First-principles data

| compound | symmetry | case | functional | ΔH<sub>f</sub> [eV per atom] | measured |
|---|---|---|---|---|---|
| Li<sub>2</sub>PdSe<sub>2</sub> | #36 | - | r2SCAN+rVV10 | -0.93 | - |
| Cu2MoSe4 | P-42c | - | r2SCAN+rVV10 | -0.39 | - |
| Li<sub>2</sub>HfO<sub>3</sub> | #15 | - | HSE | -2.87 | formation enthalpy -1774 kJ/mol (monoclinic, 298 K) |
| MgPd<sub>2</sub>Sn | #139 | - | r²SCAN | -0.65 | - |
| LiMgF<sub>3</sub> | #148 | - | r²SCAN | -3.54 | - |
| InAuPdSn | #156 | - | GGA-PBEsol | -0.37 | - |
| MoN | #194 | ISPIN = 1 | r²SCAN | -0.50 | MoN (phase not stated): formation enthalpy -70 kJ/mol |
| Be(OH)F | #19 | - | r2SCAN+rVV10 | -2.48 | - |